amorphous TiO2–Al2O3–HfO2 (58.8 mol% TiO2, 17.6 mol% Al2O3, 23.5 mol% HfO2) by r²SCAN+rVV10 (remark: a learned potential made the glass) → harmonic phonon specific heat at 100 K 0.179 J g⁻¹ K⁻¹, harmonic phonon specific heat at 150 K 0.293 J g⁻¹ K⁻¹, harmonic phonon specific heat at 200 K 0.389 J g⁻¹ K⁻¹, harmonic phonon specific heat at 250 K 0.462 J g⁻¹ K⁻¹, harmonic phonon specific heat at 300 K 0.518 J g⁻¹ K⁻¹, harmonic phonon specific heat at 400 K 0.592 J g⁻¹ K⁻¹
LuOsPd (Pnma) by r2SCAN meta-GGA → atomic volume 18.1 Å³ per atom